compound  space group  functional  result
CaV2O6  C2/m  HSE  cell volume (18 atoms) 272.7 Å³; volume per atom 15.15 Å³
RuIr2Ga4  I4/mmm  r²SCAN  volume of the conventional unit cell 211.4 Å³; number of formula units Z 2; volume per atom 15.10 Å³
paraelectric LiNbO3  R-3c  r²SCAN  cell volume V (hexagonal axes) 318.7 Å³; number of formula units Z 6
Sr2LaInSe4  Cmmm  r2SCAN+rVV10  volume of the conventional unit cell (16 atoms) 494.6 Å³